DFT results

Formula & Space group & System & measured & Functional & Result \\
\hline
C2Hf4PSi & P-6m2 & - & - & r2SCAN meta-GGA & 11 component of the elastic stiffness tensor in Voigt notation 320 GPa; 12 component of the elastic stiffness tensor in Voigt notation 84.5 GPa; 13 component of the elastic stiffness tensor in Voigt notation 115 GPa; 33 component of the elastic stiffness tensor in Voigt notation 346 GPa; 44 component of the elastic stiffness tensor in Voigt notation 146 GPa \\
Cs2N12Pd & P21/c & nitrogen vacancy (V_N), Wyckoff position 4e at (0.16, 0.68, 0.63) & - & DD-RSH-CAM & ε(1+/0) − Ev 2.61 eV; Ec − ε(1+/0) 2.47 eV; ε(0/1-) − Ev 4.73 eV; Ec − ε(0/1-) 0.35 eV \\
Ca6Mg7 & R-3m & - & - & r2SCAN meta-GGA & average QTAIM charge of Ca 0.99 e; average QTAIM charge of Mg -0.85 e \\
AcCI & C2/m & - & - & HSE06 hybrid DFT & calculated band-gap energy (incl. SOC) 0.00 eV \\
Ge2MoO6 (11-1) surface & C2/c & terminated by O over Ge & - & r2SCAN+U & magnetization integrated within the sphere around each topmost Mo atom 0.41 Bohr magnetons \\
NaCl-type BaO & - & +2.4% biaxial (001) strain at constant perpendicular cell length & unstrained BaO (Fm-3m): refractive index 1.98 (at 589 nm, made by fusion); unstrained BaO (rocksalt, Fm-3m): electronic permittivity 3.83 & GGA-PBEsol & wavenumber of the lowest-lying optical phonon at the Brillouin zone centre (negative if imaginary) -56.27 cm-1; average ε∞ 4.244; direction-averaged n(0) 2.060; Δn (ne − no) 0.015 \\
HfZrTiNi2Pd2As4 & Pm & - & - & r2SCAN meta-GGA & plasma frequency 0.85 eV; Fermi velocity vF (rms) 2.04 ×10⁵ m/s; interconnect figure of merit ρλ 151 ×10⁻¹⁶ Ω m²; lowest Drude plasma frequency 0.60 eV; maximum plasma frequency 1.04 eV; electrical resistivity times electron mean free path (ρ·λ) for transport along the best axis 96.5 ×10⁻¹⁶ Ω m² \\
Hg2Te3Zn & Cc & - & - & HSE06 + SOC & undoped thermopower S at 300 K with relaxation time inversely proportional to the DOS -598 uV/K; undoped thermopower S at 600 K with relaxation time inversely proportional to the DOS -284 uV/K; undoped thermopower S at 900 K with relaxation time inversely proportional to the DOS -186 uV/K \\